First-principles data

Ti₂In₂O₇ [C2/m, monoclinic] by DD-r2SCANH → theoretical minimum direct band gap 5.711 eV